Simulation summary

Within r2SCAN+rVV10, Fm-3m Pt(111) on I4/mcm Ta2Ni(211), fit 4 is found to have a work of separation W_sep of 6.61 J/m2, a minimum interfacial distance of 2.46 Å and a junction contact potential of 1.50 eV. orthorhombic BaCeO3(010) with a stannite-type Cu2CdGeTe4(001) overlayer was studied in r2SCAN+rVV10, where its work of separation W_sep equals 0.75 J/m2, its minimum interfacial distance equals 1.89 Å and its interfacial dipole shift equals 1.94 eV. Within r2SCAN+rVV10, WSi2(110) (molybdenum disilicide structure) with a Pb(111) overlayer is found to have a work of separation W_sep of 1.62 J/m2, an effective work of adhesion min(W_sep, 2γ_metal) of 0.93 J/m2, an equilibrium contact angle of 0 degrees and an interface spacing of 2.60 Å. fcc Cu(100) with a cubic NiAl(110) overlayer, fit 2 was studied in r2SCAN+rVV10, where its work of separation W_sep equals 3.22 J/m2, its minimum interfacial distance equals 2.35 Å and its junction contact potential equals 0.319 eV. tetragonal AgAuF4(100) with a cubic LiBr(100) overlayer was studied in r2SCAN+rVV10, where its work of separation W_sep equals 0.514 J/m2, its minimum interfacial distance equals 1.94 Å and its interfacial dipole shift equals 7.71e-05 eV. orthorhombic PbO(100) with a hexagonal MoS2(0001) overlayer was studied in r2SCAN+rVV10, where its work of separation W_sep equals 0.353 J/m2, its minimum interfacial distance equals 3.61 Å and its interfacial dipole shift equals 0.334 eV. hexagonal CdS(11-20) with a rhombohedral RbTmO2(10-14) overlayer was studied in r2SCAN+rVV10, where its work of separation W_sep equals 0.66 J/m2, its minimum interfacial distance equals 2.18 Å and its interfacial dipole shift equals -1.95 eV. rhombohedral BaSnF6(10-10) with a scheelite-type CaWO4(001) overlayer was studied in r2SCAN+rVV10, where its work of separation W_sep equals 0.649 J/m2, its minimum interfacial distance equals 2.34 Å and its interfacial dipole shift equals -0.118 eV. Within r2SCAN+rVV10, tetragonal Mn2Au(103) with a hexagonal TaS2(0001) overlayer, fit 2 is found to have a work of separation W_sep of 1.95 J/m2, a minimum interfacial distance of 2.37 Å and a junction contact potential of 1.62 eV. cubic GaP(100) with an orthorhombic Sb2Se3(100) overlayer was studied in r2SCAN+rVV10, where its work of separation W_sep equals 0.365 J/m2, its minimum interfacial distance equals 2.70 Å and its interfacial dipole shift equals -0.571 eV. Ir(001) on MgCO3(10−14) (calcite structure) was studied in r2SCAN+rVV10 (remark: this method failed a lab check: a work of adhesion's change between two substrates), where its work of separation W_sep equals 0.800 J/m2, its effective work of adhesion min(W_sep, 2γ_metal) equals 0.801 J/m2 and its equilibrium contact angle equals 141 degrees. Within r2SCAN+rVV10, Pbcn W2C(111) on Pm-3m Ni3Si(100) is found to have a work of separation W_sep of 5.28 J/m2, a minimum interfacial distance of 2.00 Å and a junction contact potential of -0.57 eV. cubic InAs(110) with a tetragonal CuGaTe2(110) overlayer was studied in r2SCAN+rVV10, where its ideal work of separation equals 1.16 J/m2, its minimum distance across the interface equals 2.35 Å and its potential step due to the interface dipole equals 0.09 eV. Within r2SCAN+rVV10, tetragonal Ba2ZrO4(001) with a tetragonal V8N(100) overlayer (remark: this method failed a lab check: work of separation) is found to have a work of separation W_sep of 1.39 J/m2. cubic GaP(110) with a MgAgAs-type HoAuSn(110) overlayer was studied in r2SCAN+rVV10, where its work of separation W_sep equals 1.38 J/m2, its minimum interfacial distance equals 2.58 Å and its interfacial dipole shift equals -0.934 eV. Within r2SCAN+rVV10, H-phase Ti2AlN(0001) with a hexagonal NbSe2(0001) overlayer, fit 3 is found to have a work of separation W_sep of 2.93 J/m2, a minimum interfacial distance of 2.45 Å and a junction contact potential of 0.827 eV.